DFT results

Br4 K2 Pd1 in P4/mmm, free carriers (electrons) by r2SCAN with spin–orbit coupling → highest power factor over relaxation time (300 K) 7.5 ×10¹⁰ W/(m K² s), highest power factor over relaxation time (600 K) 20 ×10¹⁰ W/(m K² s), highest power factor over relaxation time (900 K) 29 ×10¹⁰ W/(m K² s)
Ag1 O4 S1 in Pnma by r2SCAN → formation energy -1.01 eV per atom
chalcopyrite BeSiN2 in I-42d, electrons by r2SCAN with spin–orbit coupling → highest power factor over relaxation time (300 K) 7.0 ×10¹⁰ W/(m K² s), highest power factor over relaxation time (600 K) 22 ×10¹⁰ W/(m K² s), highest power factor over relaxation time (900 K) 40 ×10¹⁰ W/(m K² s)
Au2 Ca5 Sb5 in C2/m by r2SCAN+rVV10 → calculated band gap with spin-orbit coupling 0.00 eV